Simulation summary

Crystal & Space group & System & Functional & Calculated minimum direct energy gap [eV] \\
\hline
C₆H₂F₄O₂ & P2₁/c, no. 14 & at 1 GPa & HSE06+D3 & 4.344 \\